Computed values

When half-Heusler LiMgP in F4̄3m is calculated with r2SCAN shifted to the HSE06 gap, the long-wavelength refractive index is 2.53, the optical dielectric constant is 6.41, the refractive index n (λ = 589 nm) is 2.72, the direct absorption edge (α = 1 μm⁻¹) is 3.32 eV, the calculated absorption threshold measured from the band-gap energy is 1.16 eV and the direct absorption edge (α = 10 μm⁻¹) is 3.78 eV.

When KBiGeS₄ in P2₁/c is calculated with r2SCAN+rVV10, the ΔHf is -0.8 eV per atom.